With DFT-r2SCAN, we obtain for monoclinic Sr2CuAs2O8 in C2/m an energy above the convex hull of 8 meV atom⁻¹, an E_coh of 4.80 eV per atom and a density of 4.29 g/cc.

Calculations on monoclinic Ga4Ca3Ge2 in C2/m with DFT-r2SCAN yield a bulk modulus of 55 GPa.

Calculations on tetragonal AgCu4Y5 in P4/mmm with DFT-r2SCAN yield an unscreened Drude plasma frequency ħω_p of 4.90 eV, a lowest principal unscreened plasma frequency of 4.59 eV, a lowest plasmon excitation energy of 11.92 eV, a −ε′/ε″ (633 nm) of 0.56, a solar absorptance of an opaque sample of 38 % and a visible light transmittance of a 10 nm film of 51 %.

Calculations on rhombohedral Al4IrRu2Ni in R-3m with DFT-r2SCAN yield an atomic volume of 12.9 Å³/atom.